## La2Pt3ZnGa4 [P-4m2]
r²SCAN results
La 5d PDOS per atom integrated over occupied states: 2.1
lanthanum 5d band centre (filled states only, Fermi level at zero): -2.57 eV
La 4f PDOS per atom integrated over occupied states: 0.2
lanthanum 4f band centre (filled states only, Fermi level at zero): -1.86 eV
Pt 5d PDOS per atom integrated over occupied states: 9.0
platinum 5d band centre (filled states only, Fermi level at zero): -3.49 eV

## ZnNaCsH4 [#11]
r²SCAN results
Cs 5p PDOS per atom integrated over occupied states: 6.0
centroid of the occupied Cs 5p PDOS (E_VBM = 0): -7.57 eV
Zn 3d PDOS per atom integrated over occupied states: 10
centroid of the occupied Zn 3d PDOS (E_VBM = 0): -5.04 eV
H 1s PDOS per atom integrated over occupied states: 1.6
centroid of the occupied H 1s PDOS (E_VBM = 0): -1.43 eV

## PbIn2AgBa [#107]
r²SCAN results
In 5p PDOS per atom integrated over occupied states: 2.1
indium 5p band centre (filled states only, Fermi level at zero): -2.81 eV
Pb 6s PDOS per atom integrated over occupied states: 1.6
lead 6s band centre (filled states only, Fermi level at zero): -8.71 eV
Pb 6p PDOS per atom integrated over occupied states: 3.1
lead 6p band centre (filled states only, Fermi level at zero): -2.32 eV

## InAu4Ag [#12]
r²SCAN results
In 5p PDOS per atom integrated over occupied states: 2.5
indium 5p band centre (filled states only, Fermi level at zero): -4.14 eV